First-principles data

Compound & Space group & Case & Method & Remark & Result \\
\hline
BiGdO₃ & Cm, No. 8 & (010) facet, outermost layer Gd, subsurface 2 O, from the bulk band edges & HSE06 & - & VBM depth below vacuum 4.87 eV \\
monoclinic HfO₂ & - & Ta_Hf-Nᵢ associate & HSE06 & Ta_Hf–N_i can rearrange into a lower defect; shallow levels aren't counted & maximum stable defect charge q 4 e; minimum stable charge -4 e \\
Ag₃AuCa₄ & P4/mmm, No. 123 & - & r2SCAN & - & imaginary part of the dielectric constant due to interband transitions at 0.5 eV 7.3; imaginary part of the dielectric constant due to interband transitions at 0.75 eV 3.0; imaginary part of the dielectric constant due to interband transitions at 1 eV 3.0; imaginary part of the dielectric constant due to interband transitions at 1.25 eV 4.7; imaginary part of the dielectric constant due to interband transitions at 1.5 eV 5.5; imaginary part of the dielectric constant due to interband transitions at 2 eV 7.2 \\
O₁₂Pa₃Sr₅ & P-62m, No. 189 & - & r2SCAN & - & magnetisation μ0M 0.036 T; spin polarization at the Fermi level 100 % \\
F₆KOs & R-3m, No. 166 & - & PBEsol & - & frequency of the lowest Γ-point optical mode (negative values denote imaginary frequencies) -27.37 cm^-1 \\
B₂CrTa₂ & P4/mbm, No. 127 & (310) facet, no spin & r2SCAN & - & surface energy per unit area 3.93 J m-2 \\
CoO₆Rh₃ & R3, No. 146 & - & r²SCAN+U & - & density 7.38 g/cc; ΔE vs. competing phases 48 meV/atom; N(EF) 0.33 per eV per atom \\
La₂Rh₃Y₂ & I2₁3, No. 199 & - & r2SCAN & - & modulus of rigidity 24.7 GPa; Young's modulus E 66.0 GPa; Poisson coefficient 0.33; density 7.46 g/cc; B 66.6 GPa; universal anisotropy factor AU 0.44 \\
ordered KTe₀.₅Se₁.₅ & P2₁/c, No. 14 & - & AMSET without the carriers' screening of phonons (r²SCAN's bands fitted to HSE06's, with spin-orbit coupling) & - & μp at 600 K from AMSET 0.0 cm² V⁻¹ s⁻¹; p-type PF_max (AMSET, 600 K) 0.2 μW/(cm K²); AMSET-predicted Seebeck coefficient α at nh = 10¹⁹ cm⁻³ and T = 600 K 477 μV/K; p-type zT_max at 600 K for an assumed κ_lat 0.01; hole drift mobility along the second-best axis at T = 600 K from AMSET 0.0 cm² V⁻¹ s⁻¹; inverse hole lifetime due to polar phonons in the impurity-free crystal at 600 K 840.9 per ps \\
Bi2(SeO3)2(SeO4) & C2/c & - & r2SCAN & - & static dielectric constant ε0 16.2 \\
F-43m AlAs(110) on Pm-3m BaSnO3(110), fit 4 & - & - & r²SCAN+rVV10 with HSE06 band edges & - & hole barrier from AlAs into BaSnO₃ 2.29 eV; electron barrier from BaSnO₃ into AlAs 1.68 eV \\
Br₅ClCs₂Tc & I4mm, No. 107 & - & r²SCAN+rVV10 & - & electron density-of-states effective mass 3.5 m0; Nc at room temperature 1.6e+20 cm⁻³; CB1–CB2 separation within the CBM spin channel 0.04 eV; effective mass of a hole (m*h) 2.4 m0; valence band DOS mass 5.0 m0; valence-band effective DOS at room temperature 2.8e+20 cm⁻³ \\